[r2SCAN] TlPb2SbS4 (Cm): unit cell volume (16 atoms) = 439.2 Å³
[LDA] CdSnO2 (P4mm): unit cell volume (Z = 1) = 64.19 Å³
[PBE+U] KCoVF6 (C2/c): unit cell volume (36 atoms) = 582.5 Å³
[HSE06] Fe2SiO4 (Pnma): unit cell volume (28 atoms) = 307.7 Å³, volume per atom = 10.99 Å³
[PET-OMAD-S (machine-learned potential)] Nb2AuB2 (Cmmm): unit cell volume = 125.7 Å³, number of atoms in the cell = 10
[r2SCAN] Ba3Y2MoO9 (Immm): unit cell volume = 930.6 Å³, number of atoms in the cell = 60
[r2SCAN] dihafnium sulfide (P6_3/mmc): unit cell volume (Z = 2) = 116.3 Å³
[PBEsol] LuMn4Al8 (I4/mmm): unit cell volume (26 atoms) = 366.6 Å³